[GGA-PBEsol] ScPt2Ni (P4/mmm): cell volume = 57.78 Å³, number of atoms in the cell = 4, volume per atom = 14.44 Å³
[SevenNet-l3i5 (machine-learned potential)] Cr5Ge3 (I4/mcm): conventional cell volume = 408.5 Å³, number of atoms in the cell = 32